AcBi3S6 (space group P21/m), Bi on S's site, site 2e at 0.1 0.25 0.93
functional: r²SCAN+rVV10 with HSE06 band edges
remark: further charges may be stable
(0/+3) charge transition level above the VBM: 0.68 eV
(0/+3) charge transition level below the CBM: 1.36 eV
acceptor ionization energy (−1/0): 0.85 eV
(−1/0) charge transition level below the CBM: 1.19 eV

scheelite LuNbO4, substitutional F impurity at the O site
functional: r²SCAN with HSE06 band edges
(0/+1) charge transition level above the VBM: 4.12 eV
donor ionization energy (0/+1): 1.23 eV

scheelite CaO4W, substitutional F impurity at the O site
functional: r²SCAN with HSE06 band edges
remark: further charges may be stable
(0/+1) charge transition level above the VBM: 4.14 eV
donor ionization energy (0/+1): 1.55 eV

AgNa3O2 (space group Ibam), H interstitial defect
functional: r²SCAN with HSE06 band edges
(0/+1) charge transition level above the VBM: 1.44 eV
donor ionization energy (0/+1): 0.84 eV
acceptor ionization energy (−1/0): 1.99 eV
(−1/0) charge transition level below the CBM: 0.28 eV

ordered Cd0.5Zn0.5S (space group Pmc21), substitutional Al impurity at the Zn site
functional: hybrid DFT (HSE06)
(0/+1) charge transition level above the VBM: 2.58 eV
donor ionization energy (0/+1): 0.03 eV

zircon (O4SiZr), substitutional Al impurity at the Si site adjacent to a substitutional N impurity at the O site
functional: DFT (r2SCAN)
(−2/−1) charge transition level above the VBM: 2.31 eV

Ca2Sn (space group Pnma), vacant Ca site, 4c lattice site at (0.02, 0.25, 0.18) in reduced coordinates
functional: hybrid DFT (HSE06)
acceptor ionization energy (−1/0): 0.00 eV
(−1/0) charge transition level below the CBM: 0.39 eV
(−2/−1) charge transition level above the VBM: 0.03 eV
(−2/−1) charge transition level below the CBM: 0.36 eV

Ca3Ti2O7 (space group Cmc21), Ti on Ca's site, site 8b at 0.19 0.24 0.08
functional: DD-RSH-CAM
remark: further charges may be stable
(+1/+2) charge transition level above the VBM: 4.10 eV

HgIn4P4S (space group R3m), S antisite on the P site, 3a position with (x, y, z) = (0, 0, 0.05)
functional: r²SCAN+rVV10 with HSE06 band edges
(0/+1) charge transition level above the VBM: 1.16 eV
donor ionization energy (0/+1): 0.01 eV

In7AlP8 (space group F-43m), interstitial P
functional: hybrid DFT (HSE06)
acceptor ionization energy (−1/0): 1.38 eV
(−1/0) charge transition level below the CBM: 0.32 eV

ordered Hg0.25Cd0.75Se (space group P-43m), Se interstitial
functional: hybrid DFT (HSE06)
(+1/+2) charge transition level above the VBM: 0.32 eV
(+1/+2) charge transition level below the CBM: 0.75 eV
(0/+1) charge transition level above the VBM: 0.36 eV
donor ionization energy (0/+1): 0.71 eV

wurtzite CdSe (space group P63mc), interstitial Se
functional: r²SCAN+rVV10 with HSE06 band edges
(0/+1) charge transition level above the VBM: 0.45 eV
donor ionization energy (0/+1): 1.14 eV

alpha-Al2O3 (space group R-3c), substitutional Rh impurity at the Al site
functional: DD-RSH-CAM
remark: further charges may be stable
(0/+1) charge transition level above the VBM: 2.54 eV
donor ionization energy (0/+1): 7.52 eV
acceptor ionization energy (−1/0): 6.41 eV
(−1/0) charge transition level below the CBM: 3.64 eV
(−2/−1) charge transition level above the VBM: 7.28 eV
(−2/−1) charge transition level below the CBM: 2.77 eV

AsCuGeS (space group R3m), substitutional N impurity at the S site
functional: r²SCAN with HSE06 band edges
acceptor ionization energy (−1/0): 0.07 eV
(−1/0) charge transition level below the CBM: 0.32 eV

CdSc2Se4 (space group Fd-3m), Cd antisite on the Sc site
functional: DD-RSH-CAM
acceptor ionization energy (−1/0): 0.04 eV
(−1/0) charge transition level below the CBM: 1.66 eV

BeCdS2 (space group I-42d), Cd antisite on the S site
functional: hybrid DFT (HSE06)
(−2/−1) charge transition level above the VBM: 3.44 eV
(−2/−1) charge transition level below the CBM: 0.08 eV